First-principles data

ScNbP2Br2 (Pm, monoclinic)
functional: PBE+D3(BJ)
unit cell volume (Z = 1): 136.2 Å³

PrLi2In (Fm-3m, cubic)
functional: r²SCAN
cell volume: 356.8 Å³
number of formula units Z: 4

Hf7Ru (I4/mmm, tetragonal)
functional: GGA-PBEsol
cell volume V (16 atoms): 318.6 Å³

InIBr (C2, monoclinic)
functional: r2SCAN+rVV10
unit cell volume (12 atoms): 477.2 Å³

ilmenite-type magnesium metastannate
functional: rigid-ion Morse (force field)
volume of the conventional unit cell (hexagonal axes, Z = 6): 343.6 Å³

NiPd2Zn (P4/mmm, tetragonal)
functional: revPBE
unit cell volume (Z = 1): 55.91 Å³

Zr3GaC (Cmcm)
functional: r²SCAN
volume of the unit cell: 356.6 Å³
number of atoms in the cell: 20

thallium phosphide (F-43m, cubic)
functional: r²SCAN
unit-cell volume: 221.1 Å³
number of formula units Z: 4

TaAlN (P4/nmm, tetragonal)
functional: LDA
conventional cell volume: 76.49 Å³
number of atoms in the cell: 6
volume per atom: 12.75 Å³

Ta3NbC4 (Cmmm, orthorhombic)
functional: GGA-PBEsol
volume of the conventional unit cell: 175.3 Å³
number of formula units Z: 2
volume per atom: 10.96 Å³

LiCaBiN2 (Pmmm)
functional: r²SCAN
cell volume V: 101.6 Å³
number of formula units Z: 1

AgZn2InS4 (I-4)
functional: HSE
cell volume (16 atoms): 354.6 Å³

CaNbS3 (Pm-3m, cubic)
functional: PET-MAD-S 1.6 (machine-learned potential)
volume of the unit cell (Z = 1): 112.0 Å³

Mg3CdSe2Te2 (Pmmm)
functional: r²SCAN
unit cell volume: 192.5 Å³
number of atoms in the cell: 8

K2Na4Ba3O6 (P-3m1)
functional: r2SCAN+rVV10
conventional cell volume: 271.4 Å³
number of atoms in the cell: 15
volume per atom: 18.09 Å³

BaSr3SeTe3 (Amm2)
functional: HSE
unit-cell volume (16 atoms): 596.9 Å³